Within r2SCAN meta-GGA, Cs$_2$CuBeF$_6$ (P2$_1$/m) is found to have a cell volume V of 368.4 Å³ and a number of formula units Z of 2.
FrLuSe$_2$ (R-3m) was studied in r2SCAN meta-GGA, where its cell volume V (hexagonal axes) equals 385.0 Å³ and its number of formula units Z equals 3.
SnHg2Cd2S5 (Imm2) was studied in r2SCAN-L, where its cell volume V equals 551.8 Å³, its number of atoms in the cell equals 20 and its volume per atom equals 27.59 Å³.
Within PET-OMat-S+D3(BJ) (machine-learned potential), ZrGeSiN4 (Cm) is found to have a cell volume V of 308.3 Å³ and a number of atoms in the cell of 28.
AuInMoS4 (P21) was studied in r2SCAN+rVV10, where its cell volume V equals 596.1 Å³ and its number of formula units Z equals 4.
Y3Pd2Ga4 (C2/m) was studied in r2SCAN meta-GGA, where its cell volume V equals 360.9 Å³, its number of formula units Z equals 2 and its volume per atom equals 20.05 Å³.
Ge$_2$SbScS$_5$ (P3m1) was studied in rev-vdW-DF2, where its cell volume V equals 192.4 Å³, its number of atoms in the cell equals 9 and its volume per atom equals 21.38 Å³.
Mn$_6$ZnGe (P4/mmm) was studied in DFT (PBE) (remark: not the ground state), where its cell volume V (8 atoms) equals 96.62 Å³ and its volume per atom equals 12.08 Å³.
Within r2SCAN meta-GGA, Na$_3$VSeS$_3$ (Cc) is found to have a cell volume V (32 atoms) of 725.4 Å³.
Within EAM (force field), Fe2Pt4Ni3 (C2/m) is found to have a cell volume V of 223.6 Å³ and a number of formula units Z of 2.
AlSb (F-43m) was studied in r2SCAN meta-GGA, where its cell volume V equals 235.8 Å³ and its number of atoms in the cell equals 8.
CoNiV$_2$Sb$_4$ (P-3m1) was studied in SevenNet-l3i5 (machine-learned potential), where its cell volume V (Z = 1) equals 149.8 Å³.